Computed values

tetragonal BiAlPd2Zr2 (I-42d), n-type conduction by r2SCAN+SOC (remark: The undoped crystal's own electrons and holes change the coefficient by 10 μV/K or more up to 10¹⁸ per cm³ at 600 K and up to 10¹⁹ at 900 K, and the second set's often at heavier doping and lower temperature too. Those values hang on the gap, and on giving electrons and holes the same relaxation time. HSE06 gives these bands a gap of 0.68 eV) → maximum power factor per unit relaxation time (PF/τ) at 300 K 12 ×10¹⁰ W/(m K² s), maximum power factor per unit relaxation time (PF/τ) at 600 K 30 ×10¹⁰ W/(m K² s), maximum power factor per unit relaxation time (PF/τ) at 900 K 51 ×10¹⁰ W/(m K² s)
tetragonal Ga5CuS8 (P-42m), n-type conduction by HSE06+SOC → maximum power factor divided by relaxation time at 300 K with a Seebeck coefficient magnitude of at least 100 μV/K 2.0 ×10¹⁰ W/(m K² s), maximum power factor divided by relaxation time at 600 K with a Seebeck coefficient magnitude of at least 100 μV/K 13 ×10¹⁰ W/(m K² s), maximum power factor divided by relaxation time at 900 K with a Seebeck coefficient magnitude of at least 100 μV/K 31 ×10¹⁰ W/(m K² s)
LaY2ScSe6 (R3), holes by r2SCAN+SOC → maximum power factor per unit relaxation time (PF/τ) at 300 K 6.9 ×10¹⁰ W/(m K² s), maximum power factor per unit relaxation time (PF/τ) at 600 K 17 ×10¹⁰ W/(m K² s), maximum power factor per unit relaxation time (PF/τ) at 900 K 23 ×10¹⁰ W/(m K² s)
tetragonal BeCu2GeTe4 (I-4), n-type conduction by r2SCAN+SOC (remark: The undoped crystal's own electrons and holes change the coefficient by 10 μV/K or more up to 10¹⁹ per cm³ at 300 K, up to 10¹⁹ at 600 K and up to 10²⁰ at 900 K, and the second set's often at heavier doping and lower temperature too. Those values hang on the gap, and on giving electrons and holes the same relaxation time. r2SCAN usually makes a gap too narrow. HSE06 gives these bands a gap of 0.52 eV) → maximum power factor divided by relaxation time at 300 K with a Seebeck coefficient magnitude of at least 100 μV/K 3.9 ×10¹⁰ W/(m K² s), maximum power factor divided by relaxation time at 600 K with a Seebeck coefficient magnitude of at least 100 μV/K 15 ×10¹⁰ W/(m K² s)
hexagonal WSeS (P-6m2), mobile holes (h⁺) by HSE06+SOC → maximum power factor per unit relaxation time (PF/τ) at 300 K 4.3 ×10¹⁰ W/(m K² s), maximum power factor per unit relaxation time (PF/τ) at 600 K 10 ×10¹⁰ W/(m K² s), maximum power factor per unit relaxation time (PF/τ) at 900 K 18 ×10¹⁰ W/(m K² s)
cubic GaIrTiMg (F-43m), mobile holes (h⁺) by HSE06+SOC → maximum power factor per unit relaxation time (PF/τ) at 300 K 20 ×10¹⁰ W/(m K² s), maximum power factor per unit relaxation time (PF/τ) at 600 K 67 ×10¹⁰ W/(m K² s), maximum power factor per unit relaxation time (PF/τ) at 900 K 110 ×10¹⁰ W/(m K² s)
orthorhombic ZrPbO3 (Pba2), mobile holes (h⁺) by HSE06+SOC → maximum power factor per unit relaxation time (PF/τ) at 300 K 13 ×10¹⁰ W/(m K² s), maximum power factor per unit relaxation time (PF/τ) at 600 K 31 ×10¹⁰ W/(m K² s), maximum power factor per unit relaxation time (PF/τ) at 900 K 45 ×10¹⁰ W/(m K² s)
monoclinic Rb2TeSe4 (C2/m), n-type conduction by HSE06+SOC → maximum power factor divided by relaxation time at 300 K with a Seebeck coefficient magnitude of at least 100 μV/K 11 ×10¹⁰ W/(m K² s)
rhombohedral RhGaZn3O6 (R3m), n-type conduction by HSE06+SOC → maximum power factor per unit relaxation time (PF/τ) at 300 K 2.4 ×10¹⁰ W/(m K² s), maximum power factor per unit relaxation time (PF/τ) at 600 K 6.3 ×10¹⁰ W/(m K² s), maximum power factor per unit relaxation time (PF/τ) at 900 K 10 ×10¹⁰ W/(m K² s)
cubic ordered GaAs0.75P0.25 (P-43m), n-type conduction by HSE06+SOC → maximum power factor divided by relaxation time at 300 K with a Seebeck coefficient magnitude of at least 100 μV/K 13 ×10¹⁰ W/(m K² s)
ε-Bi2O3 (Pccn), mobile holes (h⁺) by HSE06+SOC → maximum power factor per unit relaxation time (PF/τ) at 300 K 5.0 ×10¹⁰ W/(m K² s), maximum power factor per unit relaxation time (PF/τ) at 600 K 15 ×10¹⁰ W/(m K² s), maximum power factor per unit relaxation time (PF/τ) at 900 K 21 ×10¹⁰ W/(m K² s)
CuAu-ordered AlCuSe2, n-type conduction by r2SCAN+SOC → maximum power factor per unit relaxation time (PF/τ) at 300 K 3.2 ×10¹⁰ W/(m K² s), maximum power factor per unit relaxation time (PF/τ) at 600 K 13 ×10¹⁰ W/(m K² s), maximum power factor per unit relaxation time (PF/τ) at 900 K 35 ×10¹⁰ W/(m K² s)
Hf3SnO8 (P2), electrons by r2SCAN+SOC → maximum power factor per unit relaxation time (PF/τ) at 300 K 4.6 ×10¹⁰ W/(m K² s), maximum power factor per unit relaxation time (PF/τ) at 600 K 14 ×10¹⁰ W/(m K² s), maximum power factor per unit relaxation time (PF/τ) at 900 K 25 ×10¹⁰ W/(m K² s)
CaAuScSe3 (P21/m), electrons by r2SCAN+SOC (remark: The undoped crystal's own electrons and holes change the coefficient by 10 μV/K or more up to 10²⁰ per cm³ at 300 K, up to 10²⁰ at 600 K and up to 10²⁰ at 900 K, and the second set's often at heavier doping and lower temperature too. Those values, of which some even have their sign reversed, hang on the gap, and on giving electrons and holes the same relaxation time. r2SCAN usually makes a gap too narrow. HSE06 gives these bands a gap of 0.18 eV) → maximum power factor per unit relaxation time (PF/τ) at 300 K 5.7 ×10¹⁰ W/(m K² s), maximum power factor per unit relaxation time (PF/τ) at 600 K 9.0 ×10¹⁰ W/(m K² s), maximum power factor per unit relaxation time (PF/τ) at 900 K 11 ×10¹⁰ W/(m K² s)
rhombohedral AlZnAsS (R3m), mobile holes (h⁺) by r2SCAN+SOC → maximum power factor per unit relaxation time (PF/τ) at 300 K 7.0 ×10¹⁰ W/(m K² s), maximum power factor per unit relaxation time (PF/τ) at 600 K 22 ×10¹⁰ W/(m K² s), maximum power factor per unit relaxation time (PF/τ) at 900 K 40 ×10¹⁰ W/(m K² s)
rhombohedral ordered Cd0.2Zn0.8Se (R3m), n-type conduction by HSE06+SOC → maximum power factor per unit relaxation time (PF/τ) at 300 K 1.4 ×10¹⁰ W/(m K² s), maximum power factor per unit relaxation time (PF/τ) at 600 K 3.9 ×10¹⁰ W/(m K² s), maximum power factor per unit relaxation time (PF/τ) at 900 K 7.0 ×10¹⁰ W/(m K² s)
trigonal GaSiS3 (P-31m), mobile holes (h⁺) by HSE06+SOC → maximum power factor per unit relaxation time (PF/τ) at 300 K 21 ×10¹⁰ W/(m K² s), maximum power factor per unit relaxation time (PF/τ) at 600 K 37 ×10¹⁰ W/(m K² s), maximum power factor per unit relaxation time (PF/τ) at 900 K 47 ×10¹⁰ W/(m K² s)
tetragonal Hf3Sr4O10 (I4/mmm), n-type conduction by r2SCAN+SOC → maximum power factor divided by relaxation time at 600 K with a Seebeck coefficient magnitude of at least 100 μV/K 13 ×10¹⁰ W/(m K² s), maximum power factor divided by relaxation time at 900 K with a Seebeck coefficient magnitude of at least 100 μV/K 26 ×10¹⁰ W/(m K² s)
AgPtAsS2 (Cmc21), electrons by HSE06+SOC → maximum power factor per unit relaxation time (PF/τ) at 300 K 12 ×10¹⁰ W/(m K² s), maximum power factor per unit relaxation time (PF/τ) at 600 K 37 ×10¹⁰ W/(m K² s), maximum power factor per unit relaxation time (PF/τ) at 900 K 62 ×10¹⁰ W/(m K² s)
triclinic Na4TeO5 (P-1), n-type conduction by r2SCAN+SOC → maximum power factor per unit relaxation time (PF/τ) at 300 K 2.8 ×10¹⁰ W/(m K² s), maximum power factor per unit relaxation time (PF/τ) at 600 K 7.6 ×10¹⁰ W/(m K² s), maximum power factor per unit relaxation time (PF/τ) at 900 K 13 ×10¹⁰ W/(m K² s)
tetragonal IrHoSi3 (I4mm), mobile holes (h⁺) by r2SCAN+SOC (remark: The undoped crystal's own electrons and holes change the coefficient by 10 μV/K or more up to 10²¹ per cm³ at 300 K, up to 10²¹ at 600 K and up to 10²¹ at 900 K, and the second set's often at heavier doping and lower temperature too. Those values hang on the overlap, and on giving electrons and holes the same relaxation time. In the DFT code and without spin-orbit coupling, HSE06 gives these bands no gap) → maximum power factor per unit relaxation time (PF/τ) at 300 K 0.19 ×10¹⁰ W/(m K² s), maximum power factor per unit relaxation time (PF/τ) at 600 K 0.57 ×10¹⁰ W/(m K² s), maximum power factor per unit relaxation time (PF/τ) at 900 K 0.95 ×10¹⁰ W/(m K² s)
rosenhahnite (Ca3Si3O10H2), n-type conduction by HSE06+SOC → maximum power factor per unit relaxation time (PF/τ) at 300 K 2.9 ×10¹⁰ W/(m K² s), maximum power factor per unit relaxation time (PF/τ) at 600 K 7.9 ×10¹⁰ W/(m K² s), maximum power factor per unit relaxation time (PF/τ) at 900 K 14 ×10¹⁰ W/(m K² s)
rhombohedral MgSiF6 (R-3), n-type conduction by r2SCAN+SOC → maximum power factor per unit relaxation time (PF/τ) at 300 K 3.2 ×10¹⁰ W/(m K² s), maximum power factor per unit relaxation time (PF/τ) at 600 K 8.8 ×10¹⁰ W/(m K² s), maximum power factor per unit relaxation time (PF/τ) at 900 K 16 ×10¹⁰ W/(m K² s)
tetragonal ZnCaSrN2 (I4mm), mobile holes (h⁺) by HSE06+SOC → maximum power factor per unit relaxation time (PF/τ) at 300 K 15 ×10¹⁰ W/(m K² s), maximum power factor per unit relaxation time (PF/τ) at 600 K 33 ×10¹⁰ W/(m K² s), maximum power factor per unit relaxation time (PF/τ) at 900 K 49 ×10¹⁰ W/(m K² s)
triclinic ScPSe4 (P-1), mobile holes (h⁺) by r2SCAN+SOC (remark: The undoped crystal's own electrons and holes change the coefficient by 10 μV/K or more up to 10¹⁸ per cm³ at 900 K, and the second set's often at heavier doping and lower temperature too. Those values hang on the gap, and on giving electrons and holes the same relaxation time. r2SCAN usually makes a gap too narrow. HSE06 gives these bands a gap of 1.72 eV) → maximum power factor per unit relaxation time (PF/τ) at 300 K 11 ×10¹⁰ W/(m K² s), maximum power factor per unit relaxation time (PF/τ) at 600 K 20 ×10¹⁰ W/(m K² s), maximum power factor per unit relaxation time (PF/τ) at 900 K 26 ×10¹⁰ W/(m K² s)
monoclinic ScYLa2S6 (P21/c), mobile holes (h⁺) by r2SCAN+SOC → maximum power factor divided by relaxation time at 300 K with a Seebeck coefficient magnitude of at least 100 μV/K 4.1 ×10¹⁰ W/(m K² s)
tetragonal Sn2RuNiTa2 (I-42d), mobile holes (h⁺) by HSE06+SOC → maximum power factor per unit relaxation time (PF/τ) at 300 K 16 ×10¹⁰ W/(m K² s), maximum power factor per unit relaxation time (PF/τ) at 600 K 40 ×10¹⁰ W/(m K² s), maximum power factor per unit relaxation time (PF/τ) at 900 K 56 ×10¹⁰ W/(m K² s)
monoclinic MgAgYTe3 (P21/m), mobile holes (h⁺) by r2SCAN+SOC (remark: The undoped crystal's own electrons and holes change the coefficient by 10 μV/K or more up to 10¹⁸ per cm³ at 600 K and up to 10¹⁹ at 900 K, and the second set's often at heavier doping and lower temperature too. Those values, of which some even have their sign reversed, hang on the gap, and on giving electrons and holes the same relaxation time. r2SCAN usually makes a gap too narrow. HSE06 gives these bands a gap of 0.89 eV) → maximum power factor divided by relaxation time at 300 K with a Seebeck coefficient magnitude of at least 100 μV/K 3.1 ×10¹⁰ W/(m K² s)
orthorhombic Al3O3N (Pnma), mobile holes (h⁺) by r2SCAN+SOC → maximum power factor per unit relaxation time (PF/τ) at 300 K 12 ×10¹⁰ W/(m K² s), maximum power factor per unit relaxation time (PF/τ) at 600 K 31 ×10¹⁰ W/(m K² s), maximum power factor per unit relaxation time (PF/τ) at 900 K 45 ×10¹⁰ W/(m K² s)
monoclinic Ba5Zn2B4O12F2 (C2/c), mobile holes (h⁺) by r2SCAN+SOC (remark: The holes are so heavy that they may hop rather than move in bands, which the calculation assumes) → maximum power factor per unit relaxation time (PF/τ) at 300 K 1.5 ×10¹⁰ W/(m K² s), maximum power factor per unit relaxation time (PF/τ) at 600 K 2.1 ×10¹⁰ W/(m K² s), maximum power factor per unit relaxation time (PF/τ) at 900 K 3.0 ×10¹⁰ W/(m K² s)
tetragonal AlZnBS4 (I-4), n-type conduction by HSE06+SOC → maximum power factor divided by relaxation time at 300 K with a Seebeck coefficient magnitude of at least 100 μV/K 3.4 ×10¹⁰ W/(m K² s)
monoclinic Y2LaN3 (C2/m), mobile holes (h⁺) by r2SCAN+SOC (remark: The undoped crystal's own electrons and holes change the coefficient by 10 μV/K or more up to 10¹⁸ per cm³ at 600 K and up to 10¹⁹ at 900 K, and the second set's often at heavier doping and lower temperature too. Those values, of which some even have their sign reversed, hang on the gap, and on giving electrons and holes the same relaxation time. r2SCAN usually makes a gap too narrow. HSE06 gives these bands a gap of 1.04 eV) → maximum power factor divided by relaxation time at 300 K with a Seebeck coefficient magnitude of at least 100 μV/K 34 ×10¹⁰ W/(m K² s)